Compound	Symmetry	Functional	Result
Al₁₂AuMg₁₆	Cm	r²SCAN	energy above the convex hull 14 meV per atom; cohesive energy per atom 2.61 eV per atom; DOS at the Fermi level 0.35 per eV per atom; Sommerfeld constant without mass enhancement 23.8 mJ/(mol K²); density ρ 2.68 g/cc; formation energy with SOC -0.062 eV per atom
EuGe₄Ni₉	I4/mcm	r²SCAN	energy above the convex hull 7 meV per atom; cohesive energy per atom 4.60 eV per atom; DOS at the Fermi level 0.83 per eV per atom; Sommerfeld constant without mass enhancement 27.3 mJ/(mol K²); density ρ 8.87 g/cc
Ga₂MgPd₂Ti	P3̄m1	r²SCAN	energy above the convex hull 59 meV per atom; cohesive energy per atom 3.97 eV per atom; DOS at the Fermi level 0.60 per eV per atom; Sommerfeld constant without mass enhancement 8.46 mJ/(mol K²); density ρ 7.38 g/cc
Y2Rh5As2	P4/mmm	r²SCAN	energy above the convex hull 48 meV per atom; cohesive energy per atom 5.43 eV per atom; DOS at the Fermi level 0.46 per eV per atom; Sommerfeld constant without mass enhancement 9.72 mJ/(mol K²); density ρ 9.10 g/cc
BiGeO₆Ti	P3̄1c	r²SCAN	energy above the convex hull 85 meV per atom; cohesive energy per atom 5.12 eV per atom; DOS at the Fermi level 0.28 per eV per atom; Sommerfeld constant without mass enhancement 6.03 mJ/(mol K²); density ρ 6.75 g/cc; formation energy with SOC -1.963 eV per atom
Co₄Fe	I4/mmm	r²SCAN	energy above the convex hull 4 meV per atom; cohesive energy per atom 4.80 eV per atom; DOS at the Fermi level 0.79 per eV per atom; Sommerfeld constant without mass enhancement 9.35 mJ/(mol K²); density ρ 8.67 g/cc
AlCa₂Ge₄Zn₃	P4̄m2	r²SCAN	energy above the convex hull 59 meV per atom; cohesive energy per atom 3.12 eV per atom; DOS at the Fermi level 0.16 per eV per atom; Sommerfeld constant without mass enhancement 3.7 mJ/(mol K²); density ρ 5.05 g/cc
Sr3Ag3Ga8	Immm	r²SCAN	energy above the convex hull 29 meV per atom; cohesive energy per atom 3.03 eV per atom; DOS at the Fermi level 0.32 per eV per atom; Sommerfeld constant without mass enhancement 10.6 mJ/(mol K²); density ρ 6.50 g/cc
Ir₅RhTi₆	C2/m	r²SCAN	energy above the convex hull 15 meV per atom; cohesive energy per atom 6.68 eV per atom; DOS at the Fermi level 0.73 per eV per atom; Sommerfeld constant without mass enhancement 20.6 mJ/(mol K²); density ρ 12.61 g/cc; formation energy with SOC -0.915 eV per atom
AgPb2MnCl8	P2/m	r2SCAN+U+rVV10	energy above the convex hull 74 meV per atom; DOS at the Fermi level 0.35 per eV per atom; Sommerfeld constant without mass enhancement 10.0 mJ/(mol K²); density ρ 4.46 g/cc; formation energy with SOC -1.104 eV per atom
Al₂IrRh	P4/mmm	r²SCAN	energy above the convex hull 0.0 meV per atom; cohesive energy per atom 6.04 eV per atom; DOS at the Fermi level 0.26 per eV per atom; Sommerfeld constant without mass enhancement 2.40 mJ/(mol K²); density ρ 10.9 g/cc; formation energy with SOC -1.089 eV per atom
CCeFe₂Si	Cmcm	r²SCAN	energy above the convex hull 0.0 meV per atom; cohesive energy per atom 5.50 eV per atom; DOS at the Fermi level 0.18 per eV per atom; Sommerfeld constant without mass enhancement 2.15 mJ/(mol K²); density ρ 6.81 g/cc
N₂PuU	R3̄m	r²SCAN	energy above the convex hull 0.0 meV per atom; cohesive energy per atom 6.14 eV per atom; DOS at the Fermi level 1.09 per eV per atom; Sommerfeld constant without mass enhancement 10.24 mJ/(mol K²); density ρ 14.17 g/cc; formation energy with SOC -1.611 eV per atom
NiSc₃	Immm	r²SCAN	energy above the convex hull 59 meV per atom; cohesive energy per atom 4.38 eV per atom; DOS at the Fermi level 1.05 per eV per atom; Sommerfeld constant without mass enhancement 9.88 mJ/(mol K²); density ρ 4.01 g/cc
Al₃PdSi₂Y₃	P6̄2m	r²SCAN	energy above the convex hull 0.0 meV per atom; cohesive energy per atom 4.91 eV per atom; DOS at the Fermi level 0.37 per eV per atom; Sommerfeld constant without mass enhancement 7.92 mJ/(mol K²); density ρ 4.86 g/cc
AlCaPdSr	R3m	r2SCAN+rVV10	energy above the convex hull 88 meV per atom; cohesive energy per atom 3.55 eV per atom; DOS at the Fermi level 0.72 per eV per atom; Sommerfeld constant without mass enhancement 6.76 mJ/(mol K²); density ρ 3.43 g/cc